First-principles data

ScO(OH) (scandium oxide hydroxide) (R3m)
functional: r²SCAN+rVV10
formation energy from the elements: -2.8 eV atom⁻¹
lab value: ScO(OH) (orthorhombic): formation enthalpy -1093.3 kJ/mol (298 K)

Bi(BF₄)F₂ (Cm)
functional: DFT (r2SCAN)
clamped-ion dielectric permittivity ε(∞): 2.42

AgInSiTe₄ (I4̄)
functional: r²SCAN+rVV10
net magnetic moment μ: 0.0 μB/atom

Li₂SiO₃ (dilithium metasilicate) (Cmc2₁)
functional: DFT (r2SCAN)
shear modulus G: 55.2 GPa
Young's modulus of elasticity: 135 GPa

ε-dititanium nitride, (001) surface, 4.5 Å thick film
functional: revPBE
theoretical energy band gap: 0.0 eV

LiMoF₄ (Pbcn)
functional: r²SCAN+U
formation energy from the elements: -2.9 eV atom⁻¹

FeSc₂O₄(OH) (P3m1)
functional: r²SCAN+rVV10
net magnetic moment μ: 0.0 μB/atom

Ba3Sr (P63/mmc)
functional: isotropic Eliashberg theory in PBEsol
superconducting critical temperature T_c from the isotropic Eliashberg equations: 0.2 K

solid solution of 10 mol% SnSe in SnS, Li-doped at a level of 10^19.42 cm⁻³, grown under hydrogen (10^−1.5 bar, 200 °C, anion share 1) and thermally annealed at 200 °C
functional: HSE (33% exact exchange) defect energies in mass action
remark: hydrogen from H2 or its compound with the anion, whichever gives it the lower chemical potential
log10 hole carrier concentration (cm-3): 19.42
log10 of the number of compensating elementary charges per cm³: 13.91
decimal logarithm of the solubility in atoms per cubic centimetre: 18.63
solute supersaturation Δμ: 0.159 eV

MnAg₂Au₂ (C2/m)
functional: DFT-PBE
theoretical energy band gap: 0.0 eV

Rb₆CdO₄ (P6₃mc)
functional: r²SCAN+rVV10
K_0: 37 GPa

Ca₃MnN₃ (Cmcm)
functional: DFT (r2SCAN)
density ρ: 3.39 g/cm3
energy relative to competing phases: -48 meV per atom
energy of cohesion: 4.45 eV atom⁻¹